{"formula": "monoclinic cuprous chromite", "sg": "#12", "xc": "DFT (PBEsol)", "unit cell volume [Å³]": 83.97, "number of formula units Z": 2, "volume per atom [Å³]": 10.50}
{"formula": "tetragonal Li1 Zn2", "sg": "#139", "xc": "r2SCAN meta-GGA", "unit cell volume [Å³]": 83.04, "number of formula units Z": 2, "volume per atom [Å³]": 13.84}
{"formula": "monoclinic Al2 Ni4 Y3", "sg": "#12", "xc": "r2SCAN meta-GGA", "unit-cell volume (Z = 2) [Å³]": 322.2, "volume per atom [Å³]": 17.90}
{"formula": "tetragonal Fe5 Pd1", "sg": "#123", "xc": "r2SCAN meta-GGA", "unit cell volume [Å³]": 297.1, "number of atoms in the cell": 24}
{"formula": "orthorhombic Ba1 Cu1 Rh1", "sg": "#74", "xc": "r²SCAN+rVV10", "unit cell volume (Z = 4) [Å³]": 232.4}
{"formula": "Os", "sg": "P63/mmc", "xc": "r²SCAN, at 300 K with vibrations", "volume of the conventional unit cell (2 atoms) [Å³]": 28.16}
{"formula": "orthorhombic C2 Ho1 Mo1", "sg": "#62", "xc": "r2SCAN meta-GGA", "volume of the conventional unit cell [Å³]": 205.1, "number of formula units Z": 4}
{"formula": "tetragonal strontium iron molybdate", "sg": "#87", "xc": "r2SCAN meta-GGA", "unit cell volume [Å³]": 245.0, "number of formula units Z": 2}
{"formula": "tetragonal xenon tetrafluoride", "sg": "#87", "xc": "rVV10", "volume of the conventional unit cell (10 atoms) [Å³]": 156.9, "volume per atom [Å³]": 15.69}
{"formula": "orthorhombic C1 N3 Ti4", "sg": "#65", "xc": "PET-MAD-S 1.6 (machine-learned potential)", "unit cell volume [Å³]": 155.6, "number of atoms in the cell": 16}
{"formula": "orthorhombic Hf4 O4 S3 Te1", "sg": "#38", "xc": "r²SCAN+D3(BJ)", "unit-cell volume (24 atoms) [Å³]": 387.1}
{"formula": "CaAl4", "sg": "I4/mmm", "xc": "PBEsol+D3", "conventional cell volume (Z = 2) [Å³]": 204.9}
{"formula": "hexagonal Cr3 N1", "sg": "#187", "xc": "r2SCAN meta-GGA", "remark": "doubtful", "cell volume [Å³]": 41.72, "number of atoms in the cell": 4}
{"formula": "In4Br3Cl", "sg": "Cm", "xc": "r2SCAN meta-GGA", "volume of the unit cell [Å³]": 511.4, "number of atoms in the cell": 16, "volume per atom [Å³]": 31.96}
{"formula": "triclinic Ag1 La11 Nb4 O28", "sg": "#1", "xc": "r2SCAN meta-GGA", "unit cell volume [Å³]": 653.8, "number of atoms in the cell": 44}
{"formula": "tetragonal O5 Ta1 V1", "sg": "#107", "xc": "DFT (PBE)", "conventional cell volume [Å³]": 243.2, "number of formula units Z": 2}